Formula & Space group & Theory & Real part of the relative permittivity at 633 nm & Imaginary part of the dielectric constant at a wavelength of 633 nm \\
\hline
LaPdSn2 & P21/m & r2SCAN meta-GGA & 1.4 & 18 \\
ZnAu$_{2}$GeTe$_{4}$ & I-42m & r²SCAN+rVV10 & 10 & 5.0 \\